Calculated properties

Formula & Symmetry & Method & Result \\
\hline
Na3PaNp2Te6 & C2/m & r2SCAN+rVV10 & E_above_hull 10 meV/atom; cohesive energy (E_coh) 4.17 eV atom⁻¹; D(EF) 0.45 per eV per atom; band-structure Sommerfeld coefficient γ_band 12.7 mJ/(mol K²); volumetric mass density 6.59 g cm⁻³; DFT+SOC formation energy -1.201 eV atom⁻¹ \\
InPt2Mg3La3 & P-62m & r²SCAN & E_above_hull 52 meV/atom; cohesive energy (E_coh) 4.18 eV atom⁻¹; D(EF) 0.54 per eV per atom; band-structure Sommerfeld coefficient γ_band 11.52 mJ/(mol K²); volumetric mass density 7.40 g cm⁻³; DFT+SOC formation energy -0.759 eV atom⁻¹ \\
CaCo4Sn2Ge4 & I-42m & r²SCAN & E_above_hull 34 meV/atom; cohesive energy (E_coh) 4.10 eV atom⁻¹; D(EF) 0.38 per eV per atom; band-structure Sommerfeld coefficient γ_band 9.8 mJ/(mol K²); volumetric mass density 7.45 g cm⁻³; DFT+SOC formation energy -0.191 eV atom⁻¹ \\
GaCa & I4/mmm & r²SCAN & E_above_hull 24 meV/atom; cohesive energy (E_coh) 2.97 eV atom⁻¹; D(EF) 0.49 per eV per atom; band-structure Sommerfeld coefficient γ_band 2.34 mJ/(mol K²); volumetric mass density 3.80 g cm⁻³ \\
NiPt2Zn & Pmmm & r²SCAN & E_above_hull 22 meV/atom; cohesive energy (E_coh) 4.73 eV atom⁻¹; D(EF) 0.41 per eV per atom; band-structure Sommerfeld coefficient γ_band 3.88 mJ/(mol K²); volumetric mass density 15.6 g cm⁻³; DFT+SOC formation energy -0.340 eV atom⁻¹ \\
Ga2Ca2Ba & C2/m & r²SCAN & E_above_hull 60 meV/atom; cohesive energy (E_coh) 2.76 eV atom⁻¹; D(EF) 0.73 per eV per atom; band-structure Sommerfeld coefficient γ_band 8.60 mJ/(mol K²); volumetric mass density 3.45 g cm⁻³ \\
In2Ba6NF & Fm-3m & r2SCAN+rVV10 & E_above_hull 0.0 meV/atom; cohesive energy (E_coh) 3.55 eV atom⁻¹; D(EF) 0.59 per eV per atom; band-structure Sommerfeld coefficient γ_band 14.0 mJ/(mol K²); volumetric mass density 5.30 g cm⁻³ \\
FeMnPaP2 & I-4m2 & r²SCAN & E_above_hull 81 meV/atom; cohesive energy (E_coh) 5.03 eV atom⁻¹; D(EF) 0.40 per eV per atom; band-structure Sommerfeld coefficient γ_band 4.75 mJ/(mol K²); volumetric mass density 9.59 g cm⁻³; DFT+SOC formation energy -0.836 eV atom⁻¹ \\
TiMoPd6 & Pmm2 & r²SCAN & E_above_hull 43 meV/atom; cohesive energy (E_coh) 4.70 eV atom⁻¹; D(EF) 0.67 per eV per atom; band-structure Sommerfeld coefficient γ_band 12.72 mJ/(mol K²); volumetric mass density 10.96 g cm⁻³ \\
LaNi9In2 & P4/mbm & r²SCAN & E_above_hull 0.0 meV/atom; cohesive energy (E_coh) 4.41 eV atom⁻¹; D(EF) 0.78 per eV per atom; band-structure Sommerfeld coefficient γ_band 22.1 mJ/(mol K²); volumetric mass density 8.99 g cm⁻³ \\
Ag3CeF8 & R-3m & r²SCAN & E_above_hull 21 meV/atom; cohesive energy (E_coh) 4.02 eV atom⁻¹; D(EF) 0.60 per eV per atom; band-structure Sommerfeld coefficient γ_band 17.0 mJ/(mol K²); volumetric mass density 5.94 g cm⁻³ \\
MgHfPd & P4/nmm & r²SCAN & E_above_hull 0.0 meV/atom; cohesive energy (E_coh) 4.60 eV atom⁻¹; D(EF) 0.52 per eV per atom; band-structure Sommerfeld coefficient γ_band 3.69 mJ/(mol K²); volumetric mass density 9.29 g cm⁻³; DFT+SOC formation energy -0.537 eV atom⁻¹ \\
Ga3MgBa & Cmcm & r²SCAN & E_above_hull 92 meV/atom; cohesive energy (E_coh) 2.81 eV atom⁻¹; D(EF) 0.45 per eV per atom; band-structure Sommerfeld coefficient γ_band 5.35 mJ/(mol K²); volumetric mass density 4.83 g cm⁻³ \\
Pt2MnTi & Pmmm & r²SCAN & E_above_hull 14 meV/atom; cohesive energy (E_coh) 5.69 eV atom⁻¹; D(EF) 0.65 per eV per atom; band-structure Sommerfeld coefficient γ_band 6.08 mJ/(mol K²); volumetric mass density 13.69 g cm⁻³; DFT+SOC formation energy -0.854 eV atom⁻¹ \\
Ga2PdCo & P4/mmm & r²SCAN & E_above_hull 47 meV/atom; cohesive energy (E_coh) 4.00 eV atom⁻¹; D(EF) 0.31 per eV per atom; band-structure Sommerfeld coefficient γ_band 2.92 mJ/(mol K²); volumetric mass density 9.65 g cm⁻³ \\
Y3Co2In3 & C2/m & r²SCAN & E_above_hull 92 meV/atom; cohesive energy (E_coh) 4.00 eV atom⁻¹; D(EF) 0.48 per eV per atom; band-structure Sommerfeld coefficient γ_band 9.04 mJ/(mol K²); volumetric mass density 6.65 g cm⁻³ \\
MnCuBi2S5 & Cmc21 & r²SCAN & E_above_hull 60 meV/atom; cohesive energy (E_coh) 3.43 eV atom⁻¹; D(EF) 0.25 per eV per atom; band-structure Sommerfeld coefficient γ_band 5.31 mJ/(mol K²); volumetric mass density 5.83 g cm⁻³; DFT+SOC formation energy -0.431 eV atom⁻¹ \\
AgNi2La2 & Cmmm & r²SCAN & E_above_hull 0.0 meV/atom; cohesive energy (E_coh) 4.30 eV atom⁻¹; D(EF) 0.80 per eV per atom; band-structure Sommerfeld coefficient γ_band 9.40 mJ/(mol K²); volumetric mass density 7.61 g cm⁻³ \\
Nb4FeSe8 & P63/mmc & r²SCAN & E_above_hull 0.0 meV/atom; cohesive energy (E_coh) 4.85 eV atom⁻¹; D(EF) 0.41 per eV per atom; band-structure Sommerfeld coefficient γ_band 12.5 mJ/(mol K²); volumetric mass density 6.49 g cm⁻³ \\
GaNi4Hf & F-43m & r²SCAN & E_above_hull 57 meV/atom; cohesive energy (E_coh) 5.05 eV atom⁻¹; D(EF) 0.62 per eV per atom; band-structure Sommerfeld coefficient γ_band 8.70 mJ/(mol K²); volumetric mass density 10.65 g cm⁻³; DFT+SOC formation energy -0.416 eV atom⁻¹ \\
Zn6CuRh & Pmm2 & r²SCAN & E_above_hull 32 meV/atom; cohesive energy (E_coh) 2.49 eV atom⁻¹; D(EF) 0.27 per eV per atom; band-structure Sommerfeld coefficient γ_band 5.12 mJ/(mol K²); volumetric mass density 8.70 g cm⁻³ \\
Sr2Ga2Al & C2/m & r²SCAN & E_above_hull 26 meV/atom; cohesive energy (E_coh) 3.03 eV atom⁻¹; D(EF) 0.47 per eV per atom; band-structure Sommerfeld coefficient γ_band 5.60 mJ/(mol K²); volumetric mass density 4.23 g cm⁻³ \\
Sc3MoC3 & Cmcm & r²SCAN & E_above_hull 50 meV/atom; cohesive energy (E_coh) 6.33 eV atom⁻¹; D(EF) 0.53 per eV per atom; band-structure Sommerfeld coefficient γ_band 8.82 mJ/(mol K²); volumetric mass density 4.51 g cm⁻³ \\
Au4Si & Im-3m & r²SCAN & E_above_hull 23 meV/atom; cohesive energy (E_coh) 3.67 eV atom⁻¹; D(EF) 0.08 per eV per atom; band-structure Sommerfeld coefficient γ_band 0.90 mJ/(mol K²); volumetric mass density 14 g cm⁻³; DFT+SOC formation energy 0.006 eV atom⁻¹ \\